rock-salt calcium oxide [Fm3̄m, cubic] / rev-vdW-DF2 / TO phonon frequency at Γ 277 cm-1 [experiment: zone-centre TO phonon 295 cm⁻¹]